Computed values

Task: estimate the DFT (PBEsol) result for monoclinic Ta2NbW2Mo4 (C2/m, #12).
Answer: conventional cell volume 289.6 Å³ and number of atoms in the cell 18

Q: What does hybrid DFT (HSE06) give for Ag2CrO4 (Pnma)?
A: The unit cell volume is 405.4 Å³ and the number of formula units Z is 4.

Q: What does r2SCAN+rVV10 give for Ag(HF2)2F2 (C2/m)?
A: The volume of the unit cell (18 atoms) is 203.0 Å³.

Task: estimate the WC result for cubic Pd3Al (Pm-3m, #221).
Answer: volume of the conventional unit cell 57.54 Å³ and number of formula units Z 1

Task: estimate the DFT (r2SCAN) result for tetragonal SrPdO2 (P4/mmm, #123).
Answer: unit-cell volume 56.65 Å³, number of atoms in the cell 4 and volume per atom 14.16 Å³

Q: What does r2SCAN+rVV10 give for monoclinic Y5Te5S2 (C2/m, #12)?
A: The unit-cell volume (24 atoms) is 692.4 Å³.

Task: estimate the DFT (r2SCAN) result for trigonal NaLi2LaBi2 (P-3m1, #164).
Answer: cell volume 155.4 Å³ and number of atoms in the cell 6

Q: What does HSEsol give for monoclinic LiCd2AlS4 (Pm, #6)?
A: The volume of the conventional unit cell is 174.7 Å³ and the number of atoms in the cell is 8.

Task: estimate the DFT (r2SCAN) result for La2Zn2BN3 (C2/m).
Answer: volume of the unit cell 2594 Å³ and number of formula units Z 20

Task: estimate the DFT (PBEsol) result for monoclinic Pt3Ni3Ge2Si (Pm, #6).
Answer: unit cell volume 119.3 Å³, number of formula units Z 1 and volume per atom 13.26 Å³

Q: What does DFT (r2SCAN) give for tetragonal Ca2NiAl4Ge2 (I4/mmm, #139)?
A: The conventional cell volume is 340.6 Å³, the number of formula units Z is 2 and the volume per atom is 18.92 Å³.

Q: What does MACE-MPA-0 (machine-learned potential) give for Cu2GaGe3 (P-4m2)?
A: The volume of the unit cell is 104.1 Å³ and the number of formula units Z is 1.

Q: What does DFT (r2SCAN) give for orthorhombic Sc3IrGe3 (Cmcm, #63)?
A: The unit cell volume is 504.8 Å³, the number of formula units Z is 4 and the volume per atom is 18.03 Å³.

Task: estimate the DFT-LDA result for rhombohedral Co3Sn2S2 (R-3m, #166).
Answer: unit cell volume (hexagonal axes) 309.0 Å³, number of atoms in the cell 21 and volume per atom 14.72 Å³

Task: estimate the rVV10 result for trigonal HfPtSSe3 (P3m1, #156).
Answer: unit cell volume (Z = 1) 141.4 Å³

Q: What does DFT (PBEsol) give for Zr2Ni2AlSb (I-42d)?
A: The cell volume is 428.0 Å³, the number of atoms in the cell is 24 and the volume per atom is 17.83 Å³.

Q: What does PET-OMat-S (machine-learned potential) give for monoclinic Hf2PtGe (P2_1/m, #11)?
A: The conventional cell volume is 152.9 Å³, the number of atoms in the cell is 8 and the volume per atom is 19.11 Å³.

Task: estimate the DFT (PBE) result for Mn2SSe (C222).
Answer: volume of the unit cell 179.6 Å³ and number of formula units Z 2

Task: estimate the DFT (r2SCAN) result for C49 ZrSi2.
Answer: cell volume 200.8 Å³ and number of formula units Z 4

Task: estimate the DFT (r2SCAN) result for RbTlFeCrVO5(PO4) (C2/m).
Answer: cell volume 882.6 Å³ and number of atoms in the cell 60

Task: estimate the PET-MAD-S 1.6 (machine-learned potential) result for hexagonal HfPtGe (P6_3mc, #186).
Answer: volume of the unit cell (Z = 2) 106.0 Å³ and volume per atom 17.67 Å³

Task: estimate the DFT-LDA result for tetragonal MgTaCu2 (P4/mmm, #123).
Answer: unit cell volume 55.83 Å³, number of formula units Z 1 and volume per atom 13.96 Å³

Task: estimate the PET-OMat-S (machine-learned potential) result for tetragonal Mo4Rh2AlNi (P4/mmm, #123).
Answer: cell volume V (8 atoms) 116.1 Å³ and volume per atom 14.51 Å³

Q: What does DFT (r2SCAN) give for HfFeCoIn (F-43m)?
A: The unit cell volume (16 atoms) is 235.2 Å³ and the volume per atom is 14.70 Å³.

Task: estimate the DFT (r2SCAN) result for VPd7 (Fm-3m).
Answer: volume of the conventional unit cell 474.5 Å³ and number of atoms in the cell 32

Task: estimate the DFT-LDA result for cubic Ta3Cr (Pm-3n, #223) (remark: doubtful).
Answer: cell volume 127.8 Å³ and number of formula units Z 2

Q: What does DFT (r2SCAN) give for tetragonal Sc2TiInC (P4/mmm, #123)?
A: The cell volume (Z = 1) is 87.20 Å³.

Q: What does MACE-MPA-0 (machine-learned potential) give for cubic La3Li3Bi4 (I-43d, #220)?
A: The cell volume is 1078 Å³, the number of formula units Z is 4 and the volume per atom is 26.96 Å³.

Task: estimate the DFT (PBEsol) result for orthorhombic Ti3Si (Cmcm, #63).
Answer: cell volume 241.6 Å³ and number of formula units Z 4

Q: What does DFT (r2SCAN) give for YCuZnGa2 (I4mm)?
A: The unit-cell volume is 174.1 Å³, the number of formula units Z is 2 and the volume per atom is 17.41 Å³.

Q: What does DFT (r2SCAN) give for Sc2AgCu2 (I4/mmm)?
A: The cell volume V is 169.0 Å³ and the number of formula units Z is 2.

Q: What does DFT (PBEsol) give for monoclinic CsK3SeS5 (Cm, #8)?
A: The unit cell volume is 559.6 Å³ and the number of formula units Z is 2.